Computed values

Formula, Space group, Functional, Remark, Result
TlPbI3, Cmcm, r²SCAN+rVV10, -, unit cell volume 812.4 Å³; number of formula units Z 4
BaAgIn2Sn, Imm2, r²SCAN, -, unit cell volume 285.2 Å³; number of formula units Z 2
HgPbSSe, No. 186, LDA, -, unit cell volume 242.7 Å³; number of atoms in the cell 8
Mg2ZnO3, Immm, rigid-ion Morse (force field), -, conventional cell volume 112.4 Å³; number of formula units Z 2
nickel beryllium phosphide NiBe3P2, No. 224, r²SCAN, -, conventional cell volume (12 atoms) 136.6 Å³
copper cadmium oxide Cu2CdO4, No. 227, GGA-PBEsol, -, unit cell volume (56 atoms) 632.9 Å³; volume per atom 11.30 Å³
scandium cobalt hafnium germanide Sc2CoHfGe3, No. 62, GGA-PBE, -, conventional cell volume (Z = 4) 487.8 Å³; volume per atom 17.42 Å³
MnCu3Al2, P4/mmm, MACE-MPA-0 (machine-learned potential), not the ground state, unit cell volume (6 atoms) 77.85 Å³
CaSc2ThHfN5, No. 8, r²SCAN, -, cell volume (20 atoms) 265.8 Å³
CuWTe2Cl, P3m1, HSE06+D3, -, conventional cell volume (5 atoms) 106.8 Å³
rubidium thallium copper fluoride Rb2TlCuF6, No. 225, r²SCAN, -, cell volume (Z = 4) 667.2 Å³
orthorhombic CsPbCl3, Pnma, PET-MAD-S 1.6 (machine-learned potential), -, volume of the unit cell (Z = 4) 675.4 Å³
tin oxide SnO2, No. 87, GGA-PBEsol, -, volume of the unit cell (Z = 8) 365.8 Å³
BaAuZn2Si, I4mm, GGA-PBEsol, -, unit cell volume 207.0 Å³; number of formula units Z 2; volume per atom 20.70 Å³
Mg3Zn2STe4, Cm, r²SCAN, -, unit cell volume 585.2 Å³; number of formula units Z 2
barium zirconium titanium selenide Ba2ZrTiSe6, No. 225, GGA-PBEsol, -, conventional cell volume 1054 Å³; number of formula units Z 4
TiS2, Fm-3m, GFN1-xTB (tight binding), -, cell volume V 204.6 Å³; number of formula units Z 4
Ag-Cu compound Ag3Cu, No. 129, r²SCAN, -, unit cell volume (Z = 2) 126.6 Å³
Hf4Si5Se, No. 63, r²SCAN, -, unit cell volume (40 atoms) 682.0 Å³; volume per atom 17.05 Å³
ruthenium germanide RuGe, No. 221, LDA, -, unit cell volume 26.46 Å³; number of formula units Z 1
SrZnAs2O7, P21/c, HSE, -, unit-cell volume (44 atoms) 616.0 Å³
Al3B5, R-3m, r²SCAN, -, "volume of the unit cell (hexagonal axes, Z = 3) 220.8 Å³; volume per atom 9.200 Å³"
Sn4S2Te5Se, No. 6, PBE+D3(BJ), -, unit cell volume (12 atoms) 329.2 Å³
V2GeC MAX phase, -, revPBE+D3, -, conventional cell volume 90.24 Å³; number of formula units Z 2